Compound  Symmetry  Functional  Remark  Result
InAl3P2As2  R3m, No. 160  r2SCAN  -  unit-cell volume (hexagonal axes) 551.0 Å³; number of atoms in the cell 24; volume per atom 22.96 Å³
PVO4  I41/a  PBEsol  doubtful  unit cell volume (24 atoms) 207.6 Å³; volume per atom 8.652 Å³
Ba2Rh  P63mc  PET-OMat-S (machine-learned potential)  -  cell volume V (6 atoms) 268.6 Å³
YPt2In  P6_3/mmc, No. 194  r2SCAN  -  unit cell volume (Z = 2) 161.4 Å³; volume per atom 20.18 Å³
FePtNi4  C2/m, No. 12  PBEsol  -  unit cell volume (Z = 2) 136.5 Å³
MoSi2-type AlAu2  I4/mmm  PET-OMat-S (machine-learned potential)  -  cell volume (Z = 2) 100.4 Å³
ZnWO4  P2/c  PET-OMAD-S (machine-learned potential)  -  volume of the conventional unit cell (Z = 2) 131.3 Å³
Mg3Rh2IrIn3  P-62m  r2SCAN  -  cell volume 157.0 Å³; number of atoms in the cell 9